1. Ca4Ag2Ga (space group R-3m): DFT-r2SCAN N(E_F) 0.58 per eV per atom
2. Ga3Ti7 (space group C2/m): DFT-r2SCAN N(E_F) 0.78 per eV per atom
3. In6Se7 (space group P2_1/m): r2SCAN+rVV10 N(E_F) 0.004 per eV per atom
4. Ti3Ta3Ir2 (space group R32): DFT-r2SCAN N(E_F) 0.61 per eV per atom
5. palladium(II) selenide (PdSe) (space group R3m): DFT-r2SCAN N(E_F) 0.43 per eV per atom
6. In2Y2La (space group Cmcm): DFT-r2SCAN N(E_F) 0.94 per eV per atom
7. AlSc2B6 (space group Pbam): DFT-r2SCAN N(E_F) 0.16 per eV per atom
8. Zn12Er (space group I4/mmm): DFT-r2SCAN N(E_F) 0.18 per eV per atom
9. CsYbSe2 (space group P63/mmc): r2SCAN+rVV10 N(E_F) 0.74 per eV per atom
10. Fe6HfP4 (space group P-6m2): DFT-r2SCAN N(E_F) 0.18 per eV per atom
11. Ir4NiCa2P3 (space group P-4m2): DFT-r2SCAN N(E_F) 0.50 per eV per atom
12. Au3V2Sb4 (space group P6_3/mmc): DFT-r2SCAN N(E_F) 0.38 per eV per atom
13. ZrInAuTe3 (space group Cmcm): r2SCAN+rVV10 N(E_F) 0.10 per eV per atom
14. Pa4PuO10 (space group R-3m): DFT-r2SCAN N(E_F) 0.43 per eV per atom
15. ordered Zr0.5Ti0.5Ir (space group P4/mmm): DFT-r2SCAN N(E_F) 0.64 per eV per atom
16. Ga4IrRh (space group I4_1/amd): DFT-r2SCAN N(E_F) 0.46 per eV per atom
17. Bi3Ir2Mg8 (space group Cmmm): DFT-r2SCAN N(E_F) 0.34 per eV per atom
18. Nb10Ge6C (space group P-31m): DFT-r2SCAN N(E_F) 0.54 per eV per atom
19. GaCo2La2 (space group Immm): DFT-r2SCAN N(E_F) 0.73 per eV per atom
20. Mn2YLaSi2C (space group Cm): DFT-r2SCAN N(E_F) 0.21 per eV per atom
21. Pb3ZnLa5 (space group P6_3/mcm): DFT-r2SCAN N(E_F) 0.77 per eV per atom
22. RhSc5 (space group C2/m): DFT-r2SCAN N(E_F) 0.76 per eV per atom
23. AlPd4Mg2La (space group R-3m): DFT-r2SCAN N(E_F) 0.47 per eV per atom
24. Sn3Zn3Ba (space group R-3m): DFT-r2SCAN N(E_F) 0.37 per eV per atom
25. Ag2Au8In3 (space group C2/m): DFT-r2SCAN N(E_F) 0.33 per eV per atom
26. ZnHf4C2Sb (space group P-6m2): DFT-r2SCAN N(E_F) 0.46 per eV per atom
27. Cu6ZnO8 (space group Fm-3m): DFT-r2SCAN N(E_F) 0.20 per eV per atom
28. Sc5GeSe5 (space group C2/m): DFT-r2SCAN N(E_F) 0.23 per eV per atom
29. CoFeTaHf (space group F-43m): DFT-r2SCAN N(E_F) 0.54 per eV per atom
30. Ir2Ni (space group Cm): DFT-r2SCAN N(E_F) 1.07 per eV per atom
31. Cu5Pd6Sc (space group Cmmm): DFT-r2SCAN N(E_F) 0.24 per eV per atom
32. Pd2YEu (space group Amm2): DFT-r2SCAN N(E_F) 0.68 per eV per atom